- ordered GaSb0.5P0.5 (I-42d), O dopant on a Sb site (O_Sb): HSE (+/-) CTL above the VBM 0.76 eV, (+/-) CTL below the CBM 0.84 eV
- BaMo3O10 (P21/c), interstitial Mo: r2SCAN with HSE06 band edges (6+/5+) CTL above the VBM 1.51 eV, (6+/5+) CTL below the CBM 2.25 eV, (3+/2+) CTL above the VBM 2.71 eV, (3+/2+) CTL below the CBM 1.05 eV
- ordered Hf0.5Zr0.5O2 (Pc), Sr-Y pair (Sr_Hf–Y_Hf), compositionally ordered alloy: PBE0 (remark: the host may rearrange around Sr_Hf–Y_Hf(+1)) (+/0) CTL above the VBM 1.04 eV
- ordered AgIn0.5Al0.5O2 (P-3m1), Sn dopant on an In site (Sn_In): DD-RSH-CAM (+/0) CTL above the VBM 2.70 eV, (+/0) CTL below the CBM 0.06 eV
- CdSnP2 chalcopyrite, H interstitial (H_i): DD-RSH-CAM (+/0) CTL above the VBM 1.23 eV, (+/0) CTL below the CBM 0.00 eV
- ordered MgTe0.25Se0.75 (R3m), F dopant on a Se site (F_Se), Wyck. 3a, frac. coords. 0 0 0.81: r2SCAN+rVV10 with HSE06 band edges (+/0) CTL above the VBM 1.84 eV, (+/0) CTL below the CBM 0.61 eV, (0/-) CTL above the VBM 2.11 eV, (0/-) CTL below the CBM 0.34 eV
- BaTb2S4 (Pnma), N dopant on a S site (N_S), 4c site (0.08, 0.25, 0.58): HSE (remark: 4f levels left out) (2+/+) CTL above the VBM 0.71 eV, (2+/+) CTL below the CBM 1.87 eV, (+/-) CTL above the VBM 0.74 eV, (+/-) CTL below the CBM 1.84 eV
- alpha-Si3N4 (P31c), interstitial Fe: r2SCAN with HSE06 band edges (remark: further charges may be stable) (2+/+) CTL above the VBM 1.78 eV, (2+/+) CTL below the CBM 4.35 eV, (+/2-) CTL above the VBM 4.77 eV, (+/2-) CTL below the CBM 1.37 eV